DFT results

With DFT-HSE06, we obtain for the gallium-nitrogen pair (Ga(Zr)–N(O)) in monoclinic ZrO₂ (remark: Ga_Zr–N_O(+6) may not be converged) a metastable transition level above valence band (+6/+5) of 0.94 eV and a metastable transition level below conduction band (+6/+5) of 4.27 eV.